When GaLaSiN (No. 129) is calculated with HSE06 hybrid DFT, the volume of the conventional unit cell is 142.4 Å³ and the number of formula units Z is 2.
We ran r2SCAN meta-GGA on Ag3Y2 (No. 139) and found that its volume of the conventional unit cell is 223.2 Å³ and its number of formula units Z is 2.
When Ca2MgWO6 (I4/m) is calculated with r2SCAN meta-GGA, the volume of the conventional unit cell is 231.4 Å³ and the number of atoms in the cell is 20.
We ran r2SCAN meta-GGA on AlTlTe2 (No. 119) and found that its volume of the conventional unit cell is 260.4 Å³ and its number of formula units Z is 2.
We ran SCAN+rVV10 on Zr2SnSSe5 (Cm) and found that its volume of the conventional unit cell (18 atoms) is 465.9 Å³.
When Ga2Te5 (No. 87) is calculated with DFT (PBEsol), the volume of the conventional unit cell (14 atoms) is 422.0 Å³ and the volume per atom is 30.14 Å³.
We ran r2SCAN+rVV10 on spinel Cr2ZnO4 and found that its volume of the conventional unit cell (Z = 8) is 570.6 Å³.
When Zn3S2Se (P3m1) is calculated with PW91, the volume of the conventional unit cell is 129.5 Å³ and the number of formula units Z is 1.
We ran DFT (PBEsol) on Ru6HfTa (No. 123) and found that its volume of the conventional unit cell is 116.7 Å³, its number of atoms in the cell is 8 and its volume per atom is 14.59 Å³.
When Cu6S2Se (No. 139) is calculated with DFT (PBEsol), the volume of the conventional unit cell (Z = 2) is 260.3 Å³.
When BeGeN2 (No. 122) is calculated with DFT (PBEsol), the volume of the conventional unit cell is 147.0 Å³ and the number of atoms in the cell is 16.
When MgCdSTe (No. 119) is calculated with AM05, the volume of the conventional unit cell (16 atoms) is 366.3 Å³ and the volume per atom is 22.89 Å³.
When Pt3Se4 (R-3m) is calculated with rev-vdW-DF2, the volume of the conventional unit cell (hexagonal axes) is 421.9 Å³ and the number of atoms in the cell is 21.
When MoGdC2 (No. 62) is calculated with PBE+U, the volume of the conventional unit cell (16 atoms) is 214.1 Å³ and the volume per atom is 13.38 Å³.
When AuW3 (No. 225) is calculated with DFT (PBEsol), the volume of the conventional unit cell is 257.9 Å³ and the number of atoms in the cell is 16.
We ran DFT (PBEsol) on CaMoO4 (P4/nbm) and found that its volume of the conventional unit cell is 150.6 Å³ and its number of atoms in the cell is 12.
When SrGeF6 (No. 149) is calculated with HSE06 hybrid DFT, the volume of the conventional unit cell is 125.4 Å³ and the number of atoms in the cell is 8.
When Pd3Zn2 (No. 69) is calculated with DFT (PBE) (remark: doubtful: it relaxed to a cell whose proportions differ from the given one's by over 8%), the volume of the conventional unit cell is 291.4 Å³ and the number of atoms in the cell is 20.
We ran r2SCAN meta-GGA on Sc3RhAl3Si2 (P-62m) and found that its volume of the conventional unit cell (Z = 1) is 152.6 Å³ and its volume per atom is 16.96 Å³.
When CdSe (No. 225) is calculated with PET-OMat-S (machine-learned potential), the volume of the conventional unit cell is 189.9 Å³ and the number of formula units Z is 4.
We ran DFT (PBEsol) on GaAl6P4As3 (R3m) and found that its volume of the conventional unit cell (hexagonal axes) is 898.6 Å³ and its number of formula units Z is 3.
When GaInAg2Te4 (No. 82) is calculated with r2SCAN meta-GGA, the volume of the conventional unit cell is 517.4 Å³ and the number of atoms in the cell is 16.
When InW5B18 (No. 156) is calculated with r2SCAN meta-GGA, the volume of the conventional unit cell (Z = 1) is 229.2 Å³ and the volume per atom is 9.550 Å³.
When RbKCs2S6 (No. 8) is calculated with HSE06 hybrid DFT, the volume of the conventional unit cell is 655.1 Å³ and the number of formula units Z is 2.